First-principles data

NdAsO4 (P21/c) by HSE06 (remark: 4f levels left out) -> theoretical minimum direct band gap 6.30 eV
Ag7Pt (Fm-3m, cubic) by r²SCAN -> heat of formation 0.0 eV/atom
Fe3GaAs (P-6m2) by r²SCAN -> optical absorption per unit volume of a small spherical particle in water between 400 and 700 nm 17 μm²/μm³, optical absorption per unit volume of a small spherical particle in water between 700 and 1350 nm 5.2 μm²/μm³
BaGa2Te4 (P4/nbm, tetragonal) by r2SCAN+rVV10 -> hull distance 0.0 meV atom⁻¹, cohesive energy per atom 3.55 eV/atom, mass density 5.38 g/cm^3, DFT+SOC formation energy -0.925 eV/atom
NaMg2AlSeS3 (Cm, monoclinic), +2% biaxial strain in the (010) plane by PBEsol -> atomic volume 24 A^3/atom
InAsSe3 (C2/m) by r2SCAN+rVV10 -> theoretical E_gap 0.4 eV
Ca3GeS4 (Pmm2, orthorhombic) by PBEsol -> compression modulus 59 GPa
LaMgBi3 (Pbcm, orthorhombic) by r2SCAN+rVV10 -> theoretical E_g (with SOC) 0.00 eV
YCuGe (P63/mmc, hexagonal) by r²SCAN -> EFG V_zz (Y) -1.04 ×10²¹ V/m², quadrupole asymmetry parameter for yttrium 0.00, EFG V_zz (Cu) 6.97 ×10²¹ V/m², quadrupole asymmetry parameter for copper 0.00, Cu quadrupolar coupling constant C_Q (absolute value) 37.1 MHz, highest Cu NQR frequency 18.5 MHz
Mg30ZnCrO32 (P4/mmm) by HSE06 -> theoretical E_gap 2.8 eV
(10-10)-oriented CaCd2P2 surface (P-3m1, trigonal), terminated by half a plane of Ca over CdP, from the bulk band edges by HSE06 -> surface IP 3.5 eV
Hg3MoN4 (Pmn21, orthorhombic) by r²SCAN -> mass density 9.836 g/cm^3, avg. NN distance r_NN 2.005 Å, a-axis length 7.013 Å, b lattice parameter 6.089 Å, cell parameter along the c axis 5.960 Å, Hg-site bond length averaged over the 4 nearest neighbours 2.306 Å
AuGaO2 (P63/mmc, hexagonal) by r²SCAN -> F_vib including zero-point energy at 50 K 59 meV atom⁻¹, F_vib including zero-point energy at 100 K 57 meV atom⁻¹, F_vib including zero-point energy at 200 K 45 meV atom⁻¹, F_vib including zero-point energy at 298 K 26 meV atom⁻¹, F_vib including zero-point energy at 600 K -72 meV atom⁻¹, F_vib including zero-point energy at 1000 K -257 meV atom⁻¹
GeAsSe glass (atomic ratio Ge:As:Se = 13:42:45) by r2SCAN+rVV10 (remark: a learned potential made the glass) -> electronic dielectric constant ε_el 8.17, static dielectric constant 11.8
Ta3CuAl2C (Fd-3m, cubic) by r²SCAN -> heat of formation -0.5 eV/atom
cubic AlAs by PBEsol -> theoretical E_gap 1.3 eV; vs experiment: band gap = 2.15 eV (zincblende, 300 K, indirect)
Mg2In2SeS4 (P-3m1, trigonal) by HSE06 -> high-frequency relative permittivity 5.38, refractive index (RI) 2.32, Δn 0.028, reflectivity below the band gap 0.158, clamped-ion polarisability 29.2 Å³ per formula unit
Cr5B3(101) [I4/mcm] deposited on Ni2Si(001) [Pnma] by r2SCAN+rVV10 -> ideal work of separation 4.74 J/m², shortest nearest-neighbor distance across the interface 1.99 Å, contact potential difference V_CPD 0.271 eV
CsK2F3 (P-3m1, trigonal) by HSE06 -> mass density 3.372 g/cm^3, avg. NN distance r_NN 2.768 Å, a-axis length 3.952 Å, cell parameter along the c axis 9.759 Å, F-site bond length averaged over the 6 nearest neighbours 2.806 Å
TiMo2NbC4 (Pmm2, orthorhombic) by HSE06 -> heat of formation -0.4 eV/atom
Mn5GaN2 (Cmmm, orthorhombic) by r²SCAN -> atomic volume 12 A^3/atom
Eu(BH4)2 (Pbcn, orthorhombic) by r²SCAN -> heat of formation -0.4 eV/atom
In(101) on an YOF(0001) (rhombohedral oxyfluoride type) substrate by r2SCAN+rVV10 with HSE06 band edges -> Schottky barrier height for electrons 2.77 eV
Li3Ni(BO3)2 (P-1, triclinic) by r2SCAN+U -> net magnetization 0.0 μ_B/atom
(111)-oriented Sc3ZnO surface (Pm-3m, cubic), terminated by O over Sc3Zn by r²SCAN -> E_vac − E_F 4.4 eV
Na4MgTeO6 (C2, monoclinic), O-site vacancy (V_O), site 4c at 0.23 0.48 0.3 by r2SCAN with HSE06 band edges (remark: further charges may be stable) -> zero-phonon line for hole capture in charge state 0 2.47 eV, mean phonon energy ħω for hole capture at q = 0 51 meV
C9H10NO12Pr (P-1, triclinic) by r2SCAN+rVV10 (remark: 4f levels left out) -> hull distance 105 meV atom⁻¹, mass density 2.50 g/cm^3
(001)-oriented 1T''-VTe2 surface by r2SCAN+D4 -> surface energy 0.2 J/m²
GaN(100) [F-43m] deposited on Bi12SiO20(100) [I23] by r2SCAN+rVV10 -> ideal work of separation 2.85 J/m², shortest nearest-neighbor distance across the interface 1.84 Å, interface dipole Δ 3.75 eV
AgTcCl4 (P-1, triclinic) by r2SCAN+rVV10 -> EFG V_zz (Ag) -4.90 ×10²¹ V/m², quadrupole asymmetry parameter for silver 0.75, EFG V_zz (Tc) 21.4 ×10²¹ V/m², quadrupole asymmetry parameter for technetium 0.03, Tc quadrupolar coupling constant C_Q (absolute value) 66.8 MHz, highest Tc NQR frequency 11.1 MHz
LaGdNi4In2 (Pmm2, orthorhombic) by r²SCAN -> DOS(E_F) 0.48 per eV per atom
In3S4 (Cmmm, orthorhombic) by PET-MAD-S 1.6 (machine-learned potential) (remark: without LO-TO splitting) -> highest-frequency Γ mode without LO–TO splitting 283 1/cm